- spinel CoFe2O4 in Fd-3m, start: r²SCAN+U: G₀W₀@r2SCAN+U G0W0(r2SCAN+U) quasiparticle gap 1.76 eV, minimum direct quasiparticle gap within a single spin channel (G_0W_0, r²SCAN+U starting point) 2.78 eV, conduction-band-edge exchange splitting Δ_ex (G₀W₀/r²SCAN+U) 2.14 eV, energy separation between the spin-up and spin-down VBMs in one-shot GW starting from r2SCAN+U 1.02 eV